Calculated properties

| Crystal | Symmetry | Functional | Remark | Result |
|---|---|---|---|---|
| tetragonal RbBe4As3 | #123 | PBEsol | - | CBM effective mass 0.37 m_0 |
| KTa2Cl11 | P-1 | r2SCAN+rVV10 | - | E_coh (SOC) 3.97 eV/atom |
| melt-quenched amorphous Hf–Ba–Ta–O (28.6 at.% Hf, 4.1 at.% Ba, 1.7 at.% Ta and 65.6 at.% O) | - | r2SCAN | a learned potential made the glass | low-frequency dielectric constant 16.7 |
| tetragonal CrCo2Rh9 | #123 | r2SCAN | - | (ρλ)_max (worst transport axis) 7.08 ×10⁻¹⁶ Ω m²; current spin polarisation P -13 % |
| monoclinic La2RhAg2 | #12 | r2SCAN | - | (ρλ)_max (worst transport axis) 32.8 ×10⁻¹⁶ Ω m² |
| stannite-type Cu2CdSiTe4 | - | r2SCAN+rVV10 | - | isochoric specific heat capacity (298 K) 0.244 J/g·K |
| AgRe4O8F13 | C2 | r2SCAN+rVV10 | - | EFG Vzz (Ag) -1.91 ×10²¹ V/m²; (Vxx − Vyy)/Vzz at the Ag site 0.04 |
| triclinic BaSc2(P2O7)2 | #2 | r2SCAN | - | bulk modulus K 47 GPa |